SrPt2O4 (I41/a)
functional: r²SCAN
formation energy: -1.41 eV per atom